Computed values

| Crystal | Symmetry | Case | Method | Volume [Å³/atom] |
|---|---|---|---|---|
| CuAl0.375In0.625Se2 | No. 122 | random mixed crystal | DFT-r2SCAN | 23.4 |
| Nb3N2 | No. 12 | - | DFT-PBEsol | 12.1 |